First-principles data

r²SCAN run on ZrAu3 (Pmmn) finished: conventional cell volume (8 atoms) = 146.1 Å³, volume per atom = 18.26 Å³
PBEsol run on NbMoGe2 (P3m1) finished: cell volume (8 atoms) = 128.3 Å³, volume per atom = 16.04 Å³
r²SCAN run on Nb2Ni (I4/mcm) finished: cell volume V (Z = 4) = 186.9 Å³
PBEsol run on BaCuBiS3 (P21/m) finished: cell volume V = 292.8 Å³, number of atoms in the cell = 12, volume per atom = 24.40 Å³